Formula & Symmetry & Theory & Effective valence band density of states (300 K) [cm⁻³] & Spacing between the uppermost valence band and the next one of like spin [eV] & Absolute VBM↑–VBM↓ separation [eV] \\
\hline
monoclinic USn2F8 & No. 12 & r2SCAN+rVV10 & 1.1e+21 & 0.00 & 1.81 \\
triclinic K2TlMnCl8 & No. 2 & r2SCAN+U+rVV10 & 2.8e+20 & 0.33 & 0.44 \\